Within GGA-PBEsol, Ta3HfO8 [#65] is found to have a unit cell volume (24 atoms) of 244.4 Å³.